Calculated properties

* monoclinic Sc3MoN4 (space group #13), B(i): r²SCAN V(host + one B atom) − V(host) 8.8 Å3, B-induced change in net cell magnetic moment (one atom added) 0.86 μ_B